* ZrTi7Co5 (Imm2): r2SCAN meta-GGA energy above hull 147 meV/atom, cohesive energy 4.94 eV/atom, states at Fermi level 1.04 per eV per atom, unenhanced Sommerfeld coefficient 31.7 mJ/(mol K²), density 6.31 g/cm³
* NiPd$_3$Zn$_4$ (No. 139): r2SCAN meta-GGA energy above hull 32 meV/atom, cohesive energy 3.33 eV/atom, states at Fermi level 0.33 per eV per atom, unenhanced Sommerfeld coefficient 6.24 mJ/(mol K²), density 9.92 g/cm³
* AlS$_3$Y$_4$ (No. 221), temperature: 300: self-consistent phonons (a learned potential corrected by r²SCAN, on DFT's structure as the potential relaxed it when warm) vibrational entropy at 300 K by SCPH in a potential corrected to r2SCAN 240.0 J/(mol K), temperature from which it is stable by SCPH in a potential corrected to r2SCAN 0.0 K, anharmonicity σ, without zero-point motion, at 300 K by SCPH in a potential corrected to r2SCAN 0.17
* C$_3$Ca$_2$Ru$_2$ (No. 14): r2SCAN meta-GGA energy above hull 105 meV/atom, cohesive energy 5.75 eV/atom, states at Fermi level 0.31 per eV per atom, unenhanced Sommerfeld coefficient 5.11 mJ/(mol K²), density 5.28 g/cm³